Simulation summary

[DFT (PBEsol)] NdNi4Cd [F-43m]: unit-cell volume = 338.4 Å³, number of formula units Z = 4
[HSE06 hybrid DFT] KClO3 phase I: unit cell volume (10 atoms) = 181.4 Å³
[DFT-LDA] RbVN2 [Fd-3m]: cell volume = 535.4 Å³, number of formula units Z = 8, volume per atom = 16.73 Å³
[r2SCAN meta-GGA] Li [Im-3m]: unit cell volume (2 atoms) = 42.08 Å³
[DFT (PBEsol)] TiZr6Bi [P-3]: unit cell volume (Z = 3) = 520.6 Å³
[r2SCAN+U] Ni3Cr2O6 [C2/m]: volume of the conventional unit cell (22 atoms) = 213.8 Å³
[MACE-MPA-0 (machine-learned potential)] Ni3Fe [R-3m]: cell volume V (hexagonal axes) = 134.1 Å³, number of formula units Z = 3, volume per atom = 11.17 Å³
[DFT (PBEsol)] MgCu2-type BaPd2: volume of the conventional unit cell = 500.1 Å³, number of atoms in the cell = 24, volume per atom = 20.84 Å³
[PET-OMAD-S (machine-learned potential)] Lu6WO12 [R-3]: conventional cell volume (hexagonal axes, 57 atoms) = 734.4 Å³
[CHGNet 0.3.0 (machine-learned potential)] Zn2As2O7 [C2/m]: volume of the unit cell = 273.8 Å³, number of formula units Z = 2
[DFT (PBEsol)] CdZnTiSe4 [I-4]: unit-cell volume = 357.9 Å³, number of formula units Z = 2
[HSE06 hybrid DFT] W3Rh5 [Amm2]: unit cell volume (Z = 2) = 226.5 Å³
[r2SCAN meta-GGA] Ga(SH)S [Pna21]: conventional cell volume = 312.6 Å³, number of atoms in the cell = 16
[r2SCAN+U] NaNiGaF6 [P42nm]: cell volume V (18 atoms) = 209.9 Å³, volume per atom = 11.66 Å³
[r2SCAN+rVV10] Ca6Ag2NS [P21/c]: unit cell volume = 513.6 Å³, number of atoms in the cell = 20
[r2SCAN meta-GGA] Fe4Co2PdNi3 [Amm2]: volume of the conventional unit cell (Z = 2) = 232.2 Å³